r2SCAN+rVV10 predicts that CsPuGeSe₄ (space group P-1, #2) has a calculated energy band gap of 0.75 eV.
LDA gives Ag₂HgZrS₂TeSe (space group P1, #1) a calculated energy band gap of 0.43 eV.